NbO(AsO₄) (Cc) / r²SCAN / unit cell volume (Z = 4): 384.4 Å³ / volume per atom: 13.73 Å³
Mg₂Zn (C2/m) / MACE-MPA-0 (machine-learned potential) / unit cell volume (Z = 4): 237.3 Å³
tetragonal lead(II) tungstate / PBEsol / unit cell volume (Z = 4): 355.6 Å³
Li₂AuCl₃ (P-3m1) / r²SCAN / unit cell volume (6 atoms): 110.6 Å³